DFT results

According to r²SCAN, Hf7S12 in P-1 has a distance to the convex hull of 8 meV per atom, an E_coh per atom of 5.99 eV/atom, a D(EF) of 0.30 per eV per atom, a γ_band of 13.3 mJ/(mol K²), a D_calc of 6.70 g/cm3 and an energy of formation including the spin-orbit interaction of -1.774 eV/atom.
At the r²SCAN level, D024 Pd₃Ti in P6₃/mmc shows a S_vib at 50 K of 11.2 J/(mol K), a S_vib at 100 K of 44.0 J/(mol K), a S_vib at 200 K of 99.2 J/(mol K), a S_vib at 298 K of 136.0 J/(mol K), a S_vib at 600 K of 204.0 J/(mol K) and a S_vib at 1000 K of 254.4 J/(mol K).
According to PBEsol+DMFT, orthorhombic CaNb₂O₆Sr in Pmn2₁ (under uniaxial strain of +2.25% in the [010] direction) has a Sommerfeld constant of 12.51 mJ/(mol K²).
According to r2SCAN+rVV10, quasi-harmonic to first order, at constant pressure, with the electrons' part, if any, cubic GeNbRh in F4̄3m has a r2SCAN-calculated heat capacity Cp at 300 K of 69.9 J/(mol K).
According to r²SCAN, CuWO3F2 in P21/m has a constant-volume heat capacity at 50 K of 25.9 J/(mol K), a constant-volume heat capacity at 100 K of 62.3 J/(mol K), a constant-volume heat capacity at 200 K of 111.3 J/(mol K), a constant-volume heat capacity at 298 K of 135.1 J/(mol K), a constant-volume heat capacity at 600 K of 161.0 J/(mol K) and a constant-volume heat capacity at 1000 K of 169.4 J/(mol K).
At the PBEsol+DMFT at 600 K with a fixed double counting level, trigonal Fe₂NiY₅ in P3m1 (double counting: fixed, bands: pbesol, kelvin: 600) shows a spectral weight on magnetic ions normalised to the total at the poorer edge of the DMFT energy gap, assigned 0 if there is no gap or a broad band sets it of 0.00 % and an electronic heat capacity coefficient by DMFT of 48 mJ/(mol K²).
At the GGA-PBEsol level, orthorhombic AuTa in Pmmn shows a lowest optical phonon frequency at Γ (imaginary shown as negative) of 103.6 cm-1, a coefficient of linear expansion at 300 K averaged over the three principal axes of 8.068 ppm/°C, a Grüneisen parameter at 300 K of 2.215, a constant-pressure heat capacity (Cp) at 300 K of 49.96 J/(mol K) and an absolute entropy at 298.15 K of 82.06 J/(mol K).
At the r²SCAN level, rhombohedral NiRh₂Sn₄ in R3̄m shows a distance to the convex hull of 59 meV per atom, an E_coh per atom of 4.41 eV/atom, a D(EF) of 0.42 per eV per atom, a γ_band of 6.93 mJ/(mol K²), a D_calc of 8.99 g/cm3 and an energy of formation including the spin-orbit interaction of -0.318 eV/atom.
At the PBEsol+DMFT level, Pd5Ni in P4/mmm shows a Sommerfeld constant of 49.296 mJ/(mol K²).
According to r²SCAN, CoPd2 in I4/mmm has a distance to the convex hull of 0.0 meV per atom, an E_coh per atom of 4.33 eV/atom, a D(EF) of 0.68 per eV per atom, a γ_band of 4.77 mJ/(mol K²) and a D_calc of 10.92 g/cm3.
According to r²SCAN, monoclinic Co₃FePt in P2₁/m has a distance to the convex hull of 102 meV per atom, an E_coh per atom of 4.98 eV/atom, a D(EF) of 0.68 per eV per atom, a γ_band of 7.95 mJ/(mol K²), a D_calc of 11.74 g/cm3 and an energy of formation including the spin-orbit interaction of -0.069 eV/atom.
At the r²SCAN level, orthorhombic Au₁₀CaLa in Pmmm shows a distance to the convex hull of 39 meV per atom, an E_coh per atom of 3.82 eV/atom, a D(EF) of 0.43 per eV per atom, a γ_band of 12.1 mJ/(mol K²), a D_calc of 14.26 g/cm3 and an energy of formation including the spin-orbit interaction of -0.480 eV/atom.
According to PBEsol+DMFT, orthorhombic AlCr₂Fe in Pmmm (+2.4% (001) biaxial strain) has a Sommerfeld constant of 21.184 mJ/(mol K²).
At the r²SCAN level, rhombohedral BiLuO₂ in R3̄m shows a constant-volume heat capacity at 50 K of 29.2 J/(mol K), a constant-volume heat capacity at 100 K of 49.6 J/(mol K), a constant-volume heat capacity at 200 K of 75.2 J/(mol K), a constant-volume heat capacity at 298 K of 86.4 J/(mol K), a constant-volume heat capacity at 600 K of 96.0 J/(mol K) and a constant-volume heat capacity at 1000 K of 98.4 J/(mol K).
At the r²SCAN level, pyrochlore Cd₂O₇Ta₂ shows a constant-volume heat capacity at 50 K of 57 J/(mol K), a constant-volume heat capacity at 100 K of 113 J/(mol K), a constant-volume heat capacity at 200 K of 184 J/(mol K), a constant-volume heat capacity at 298 K of 219 J/(mol K), a constant-volume heat capacity at 600 K of 256 J/(mol K) and a constant-volume heat capacity at 1000 K of 267 J/(mol K).
At the r²SCAN level, Cr5B3 in I4/mcm shows a distance to the convex hull of 39 meV per atom, an E_coh per atom of 4.78 eV/atom, a D(EF) of 0.70 per eV per atom, a γ_band of 13.12 mJ/(mol K²) and a D_calc of 6.73 g/cm3.